When TiNb2Ge2 (P4/mbm) is calculated with r²SCAN, the spectral extent of optical hyperbolicity is 0.00 eV and the mean imaginary part of the interband dielectric function from 800 to 2500 nm is 44. When amorphous B10Co12Fe78 is calculated with r²SCAN (remark: a learned potential made the glass), the harmonic phonon specific heat at 500 K is 0.462 kJ/(kg K) and the harmonic phonon specific heat at 600 K is 0.468 kJ/(kg K). We ran r2SCAN+rVV10 on Te2O5 (P21) and found that its magnetic moment per atom is 0.00 μB/atom. When a (001)-oriented NbCoB2 surface (Pnma) (terminated by B over Nb) is calculated with r²SCAN, the local magnetic moment of the topmost Co atoms is 1.56 Bohr magnetons. We ran PET-MAD-S 1.6 (machine-learned potential) on Hf2NbB4 (Immm) (remark: without LO-TO splitting) and found that its maximum zone-center phonon frequency (no LO-TO splitting) is 759 cm⁻¹. When NaYTe4O10 (P42/nbc) (r2SCAN-optimized structure) is calculated with HLE17, the computed E_gap is 3.74 eV. We ran r²SCAN on WMo2 (Cmmm) and found that its computed E_gap is 0.00 eV. Experimentally, NiP2 (Pa-3) has a density of 4.7 g/cm³ (pyrite). We ran r²SCAN on cubic NiP2 (Pa-3) and found that its calculated density is 4.98 g/cm³, its energy above the convex hull of competing phases is 10 meV/atom, its crystal binding energy relative to isolated atoms is 4.23 eV atom⁻¹ and its electronic density of states at the Fermi level N(EF) is 0.06 per eV per atom. We ran r2SCAN+U on the (100) surface of Ni3Sb4O6F6 (I-43m) (ending in half a plane of O2F2 over 2 Sb) and found that its E − E_VBM of occupied surface states is 0.46 eV and its tensile surface stress τ averaged over in-plane directions is 1.0 N/m. We ran PBEsol on HSE06 bands + spin-orbit coupling on NaIrSe2 (R-3m) and found that its isotropically averaged electron mobility μe at 300 K is 198.6 cm²/Vs, its μe in the basal plane at 300 K is 231.8 cm²/Vs, its c-axis electron mobility at 300 K is 132.0 cm²/Vs, its p-type carrier mobility at 300 K (orientational average) is 15.02 cm²/Vs, its basal-plane hole mobility at 300 K is 19.17 cm²/Vs and its hole mobility parallel to c at T = 300 K is 6.716 cm²/Vs. When NaGaBr2 (P4/mmm) is calculated with r2SCAN+rVV10 shifted to the HSE06 gap, the RI (long-wavelength limit) is 2.23, the clamped-ion dielectric permittivity ε(∞) is 4.99, the real refractive index (589 nm) is 2.50, the birefringence Δn at long wavelengths is 0.006, the Δn at 589 nm is 0.004 and the threshold energy for direct absorption of 1 per micrometer is 1.90 eV. When a Cl-on-O substitution (Cl_O) in aragonite (calcium carbonate) (Wyckoff 4c, x = 0.1, y = 0.25, z = 0.58) is calculated with HSE, the (1+/1-) defect level above the top of the valence band is 3.36 eV and the (1+/1-) defect level below the bottom of the conduction band is 2.86 eV. When Al3P2Sb (Imm2) is calculated with r²SCAN, the volume is 23.1 Å³/atom. When the (100) facet of WN2 (tungsten dinitride) (Fd-3m) (terminated by a half layer of N over W, from the bulk band edges) is calculated with r²SCAN, the CBM depth below vacuum is 5.21 eV. We ran r2SCAN+rVV10 on CsTi3Bi4 (R-3m) and found that its volume is 28.3 Å³/atom. We ran r²SCAN on PdAgZnIn (F-43m) and found that its K0 is 119 GPa. We ran r²SCAN on a (011)-oriented Y4MgZn3 surface (Pmmm) (terminated by Y (out of YMg) over YZn) and found that its work function φ is 3.05 eV. When BaB2S6 (Cmce) is calculated with r²SCAN (remark: without LO-TO splitting), the maximum zone-center phonon frequency (no LO-TO splitting) is 721 cm⁻¹. When a (001)-oriented CaMg4Au surface (Pmma) (terminated by Ca over 2 Mg) is calculated with r²SCAN, the Δz of surface Ca (positive away from the slab center) is -0.17 Å. We ran r²SCAN on half-Heusler TiPtGe (F-43m) (remark: signs depend on the cell's orientation) and found that its ionic contribution to the clamped EO tensor element r41 is -0.65 pm/V. We ran HSE on RbEr2Cu3S5 (Cmcm) (remark: 4f levels left out) and found that its computed smallest valence-to-conduction band separation at the same k-point is 2.54 eV. When Cd5SSe4 (I-4) is calculated with HSE, the volume is 28.3 Å³/atom. We ran r2SCAN+rVV10 on Al2TeSeCl2 (Cm) and found that its electron effective mass m* is 0.41 m0. When Ga2PSb (Pmn21) is calculated with HSE, the computed minimum direct band gap is 0.599 eV. When a (100)-oriented Ir2CuB surface (Cmcm) is calculated with r²SCAN, the surface formation energy is 2.21 J m⁻². When a (112)-oriented triclinic bismuth nickel oxide surface (terminated by O over O and 2 O) is calculated with r2SCAN+U, the Δz of surface O (positive away from the slab center) is -0.31 Å. When Fe2Co5Si (Pbam) is calculated with r2SCAN + spin-orbit coupling, the spin magnetisation is 1.75 T. We ran r²SCAN on NbPt2Be (P4/mmm) and found that its (ρλ)_max (worst transport axis) is 16.9 ×10⁻¹⁶ Ω m². We ran HSE06 + spin-orbit coupling on holes in MgZn7O8 (Cm) and found that its absolute Seebeck coefficient S(T = 300 K) at doping level N = 1e+18 cm⁻³ is 649 μV/K, its absolute Seebeck coefficient S(T = 300 K) at doping level N = 1e+19 cm⁻³ is 452 μV/K, its absolute Seebeck coefficient S(T = 300 K) at doping level N = 1e+20 cm⁻³ is 260 μV/K and its absolute Seebeck coefficient S(T = 300 K) at doping level N = 1e+21 cm⁻³ is 107 μV/K. We ran r2SCAN and HSE06 on SrCuF5 (C2/c) and found that its total (electronic + ionic) dielectric constant is 6.3. We ran r²SCAN on Mn2Pd7Sn3 (I4/mmm) and found that its minimum site-exchange energy of two unlike atoms is -0.16 eV. When InGaSb (In content 37.5%)/In0.875Ga0.125As0.625Sb0.375, coherently strained to (001)-oriented InAs is calculated with HSE06 + spin-orbit coupling (remark: a layer has next to no gap), the conduction band lineup (second layer measured from the first layer) is -0.646 eV, the valence band lineup (first layer measured from the second layer) is 0.329 eV, the computed energy gap of the first layer is 0.345 eV and the computed energy gap of the second layer is 0.0276 eV.